Computed values

Formula  Space group  Method  Remark  Result
WAg2Cu  Pmmm  r²SCAN+D3(BJ)-ATM  -  cell volume V 61.21 Å³; number of formula units Z 1
α-ThC2  C2/c  HSEsol  -  cell volume V 181.8 Å³; number of formula units Z 4; volume per atom 15.15 Å³
tetragonal Zr₂AgIn  P4/mmm  r2SCAN meta-GGA  -  cell volume V 83.31 Å³; number of atoms in the cell 4; volume per atom 20.83 Å³
tetragonal Cs₂SiCl₂F₄  I4/mmm  PET-MAD-S 1.6 (machine-learned potential)  -  cell volume V 409.7 Å³; number of formula units Z 2
tetragonal Cs₂GeF₂Cl₄  I4/mmm  optB88-vdW  -  cell volume V (18 atoms) 480.3 Å³
orthorhombic La₂Zn₃P₄  Pmc2₁  r²SCAN+rVV10  -  cell volume V 735.5 Å³; number of atoms in the cell 36
cubic Pt  Fm-3m  MS-PBEl  -  cell volume V (4 atoms) 59.61 Å³; volume per atom 14.90 Å³
Kr  P63/mmc  rVV10  -  cell volume V (2 atoms) 84.52 Å³; volume per atom 42.26 Å³
monoclinic KBaBO₃  C2/m  OFR2  -  cell volume V 362.9 Å³; number of formula units Z 4; volume per atom 15.12 Å³
fcc Co  -  DFT (PBEsol)  -  cell volume V (4 atoms) 41.88 Å³
monoclinic Ta₂O₅  Cm  MACE-MPA-0 (machine-learned potential)  -  cell volume V (42 atoms) 555.0 Å³
hexagonal TaVN₂  P-6  rev-vdW-DF2  -  cell volume V 124.1 Å³; number of formula units Z 3
rhombohedral CuThON  R3m  r²SCAN+rVV10  -  cell volume V (hexagonal axes) 209.2 Å³; number of formula units Z 3
cubic InP  F-43m  TPSS  -  cell volume V (8 atoms) 210.7 Å³; volume per atom 26.33 Å³
pyrochlore KOs₂O₆  -  RPBE  -  cell volume V (72 atoms) 1079 Å³
In2PAs  Ima2  DFT (PBEsol)  -  cell volume V 857.0 Å³; number of formula units Z 8; volume per atom 26.78 Å³
orthorhombic ordered Si₀.₅Sn₀.₅  Imm2  PET-OMat-S (machine-learned potential)  -  cell volume V (20 atoms) 557.2 Å³
orthorhombic CrCo  Pmma  r2SCAN meta-GGA  -  cell volume V 42.01 Å³; number of formula units Z 2
monoclinic Hf₉Hg₅C₈  C2/m  r2SCAN meta-GGA  -  cell volume V (Z = 4) 1385 Å³; volume per atom 15.74 Å³
tetragonal Co₂NiSi₆  I4/mmm  vdW-DF2  -  cell volume V (Z = 2) 253.3 Å³; volume per atom 14.07 Å³
Li2Hf4O9  C2/m  HSE06 hybrid DFT  -  cell volume V (30 atoms) 319.8 Å³; volume per atom 10.66 Å³
tetragonal ordered Nb₀.₅Ta₀.₅C  P4/mmm  DFT (PBE)  -  cell volume V (4 atoms) 44.85 Å³; volume per atom 11.21 Å³
Ba4ZnCdSn2  R-3m  SevenNet-0 (machine-learned potential)  -  cell volume V (hexagonal axes) 911.7 Å³; number of formula units Z 3; volume per atom 37.99 Å³
monoclinic NiMn₂S₄  C2/m  DFT (PBEsol)  not the ground state  cell volume V (14 atoms) 186.7 Å³